DFT results

formula  space group  theory  remark  result
CdTe4  P4_2/m, #84  r2SCAN+rVV10  -  total spin moment per formula unit 0.00 μB
AlHS  R3m, #160  HSE06+D3  -  magnetic moment per formula unit 0.00 μB
K16Cd8OTe15  Pmc2_1, #26  r2SCAN+rVV10  -  net magnetic moment 0.00 μB per formula unit
Cu4MnSe4  I-42m  PBEsol+SOC  -  net moment per formula unit 3.01 μB
HgSiSF6  P-1, #2  r2SCAN  -  magnetic moment 0.00 μB per formula unit
Bi4TeS5  P2_1/c, #14  r2SCAN+rVV10  -  magnetic moment 0.00 μB per formula unit
RbNaHfO3  Cmcm, #63  r2SCAN  -  total magnetic moment 0.00 μB/formula unit
SrCoAl  P4/nmm, #129  r2SCAN  -  net magnetic moment 0.00 μB per formula unit
Cu2AuGa  P4/nmm, #129  r2SCAN  -  net moment per formula unit 0.00 μB
MgPtAl  P4/nmm, #129  r2SCAN  -  magnetic moment 0.00 μB/formula unit
CuAu-I-type MnPd  -  OFR2  not the ground state  magnetic moment 4.48 μB/formula unit
CsAuUSe3  Cmcm, #63  r2SCAN+rVV10  the magnetic order is undecided  total spin moment per formula unit 2.00 μB
CsAgS3  C2/c, #15  r2SCAN+rVV10  -  total spin moment 0.00 μB/formula unit
Hg6Sb5Br7  Pa-3, #205  r2SCAN+rVV10  -  magnetic moment 0.00 μB/formula unit
ScAl3C3  P6_3/mmc, #194  PBE  -  net magnetic moment 0.00 μB/formula unit
Sr11Cu2S7  R3m, #160  r2SCAN  -  net moment per formula unit 0.00 μB
Ga4SnSb2Se  I-42m  r2SCAN+rVV10  -  magnetic moment per formula unit 0.00 μB
K2FeSe2  Ibam, #72  r2SCAN  other calculations of this phase find no net moment  magnetic moment 4.0 μB per formula unit
RbNaPtAs2  Cmme, #67  r2SCAN  -  magnetic moment 0.00 μB/formula unit
PtGeTe  P2_13, #198  r2SCAN  -  total magnetic moment per formula unit 0.00 μ_B
BaCo2Ge  P6_3/mmc, #194  HISS  another spin order may be lower  magnetic moment per formula unit 3.87 μB
CuGa  P-6m2  r2SCAN+rVV10  -  total magnetic moment per formula unit 0.00 μ_B
PaCo3  Pm-3m, #221  OFR2  -  total spin moment 1.4 μB per formula unit
Cs2BaHgSb2  Pmc2_1, #26  r2SCAN+rVV10  -  total spin moment 0.00 μB per formula unit
ReMnPt4Ga2  R-3m, #166  PBEsol  doubtful; another spin order may be lower  net magnetic moment 4.74 μB per formula unit
FeO  Fm-3m, #225  PBE  other calculations of this phase find no net moment  magnetic moment 4.0 μB per formula unit
La2ThH6  I4/mmm, #139  r2SCAN  -  magnetic moment 0.00 μB/formula unit
Hf2Mn3Ni  P6_3/mmc, #194  r2SCAN  -  M_tot 7.89 μB per formula unit
Ta2Os  I4/mmm  PBE  -  total spin moment 0.00 μB per formula unit
K2SbCl6  P-1, #2  HSEsol  -  magnetic moment 0.00 μB per formula unit
TaTeSe  C2/m  r2SCAN+D4  -  total spin moment 0.00 μB/formula unit
ErNiB2  Pnma, #62  PBE  4f moments left out  M_tot 0.00 μB per formula unit